{"compound": "SnIn2Ni3", "space_group": "P6/mmm, hexagonal", "method": "r2SCAN", "shortest Ni–Ni distance [Å]": 2.59, "nearest-neighbour Ni–Sn distance [Å]": 2.59, "nearest-neighbour Ni–In distance [Å]": 2.66}
{"compound": "GaCa5Cl5", "space_group": "C2/m, monoclinic", "method": "r2SCAN+rVV10", "nearest-neighbour Ca–Ga distance [Å]": 2.80, "nearest-neighbour Ca–Cl distance [Å]": 2.86}
{"compound": "ZrHfSc", "space_group": "I4mm, tetragonal", "method": "r2SCAN", "shortest Hf–Hf distance [Å]": 3.11, "shortest Sc–Sc distance [Å]": 3.11, "shortest Zr–Zr distance [Å]": 3.11}
{"compound": "EuMgRh", "space_group": "P-62m", "method": "r2SCAN", "nearest-neighbour Mg–Rh distance [Å]": 2.76, "nearest-neighbour Eu–Rh distance [Å]": 3.04}